Simulation summary

Sr2ZnCoO2Se2 [P3m1] was studied in r2SCAN meta-GGA, where its rms displacement at 298 K (O, c) equals 0.097 Å, its rms displacement at 298 K (O, perpendicular to c) equals 0.102 Å, its rms displacement at 298 K (Se, c) equals 0.099 Å and its rms displacement at 298 K (Se, perpendicular to c) equals 0.092 Å.

Within r2SCAN meta-GGA, intermetallic Sr2Pd2Al [Fdd2, #43] is found to have a rms displacement at 298 K (Al, a) of 0.103 Å, a rms displacement at 298 K (Al, b) of 0.098 Å and a rms displacement at 298 K (Al, c) of 0.114 Å.